Simulation summary

| Formula | Symmetry | Case | Theory | Remark | Result |
|---|---|---|---|---|---|
| tetragonal In3ZnZr2 | No. 119 | spin-orbit: if heavy | r2SCAN with the coupling to phonons | - | Sommerfeld coefficient γ in r2SCAN, with any correction for spin-orbit coupling 6.37 mJ/(mol K²) |
| orthorhombic La2SrO4 | No. 63 | holes in the valence band | HSE06 + SOC | - | highest power factor over relaxation time (300 K) 28 ×10¹⁰ W/(m K² s); highest power factor over relaxation time (600 K) 44 ×10¹⁰ W/(m K² s); highest power factor over relaxation time (900 K) 48 ×10¹⁰ W/(m K² s) |
| CsK2CdF5 | Immm | (010) surface, 9.6 Å film | r²SCAN | - | surface ionization energy 6.8 eV |
| monolayer HfS2 on Pb(110) | - | - | r2SCAN+rVV10 | - | unrelaxed work of separation 0.479 J/m²; spacing 2.858 Å; work function of the contact 3.762 eV; change of vacuum level on adding the sheet 1.297 eV |
| monoclinic Ag2CeRb2S4 | No. 12 | - | r2SCAN+rVV10 | - | electron density of states mass 28 m_e; effective density of conduction states at 300 K 3.8e+21 per cm³; distance to the next conduction band 0.00 eV; hole mass 1.5 m_e; hole density of states mass 3.7 m_e; effective density of valence states at 300 K 1.8e+20 per cm³ |
| β-PbO2 | P42/mnm | at 300 K | r²SCAN | - | median free path (heat carriers) 31 nm; median speed (heat carriers) 2.6 km/s; median lifetime (heat carriers) 11 ps |
| β-Al0.5In0.25Ga1.25O3/β-In0.25Ga1.75O3 heterojunction, (−201) orientation, at the in-plane lattice constant of β-Ga2O3 | - | - | a dielectric-dependent hybrid + SOC | this method failed a lab check: barrier for holes | hole barrier from the first layer into the second -0.001 eV |
| cubic GaCo4CuS8 | No. 216 | - | r²SCAN | - | vibrational free energy (50 K) 51 meV/atom; vibrational free energy (100 K) 50 meV/atom; vibrational free energy (200 K) 40 meV/atom; vibrational free energy (298 K) 22 meV/atom; vibrational free energy (600 K) -74 meV/atom; vibrational free energy (1000 K) -259 meV/atom |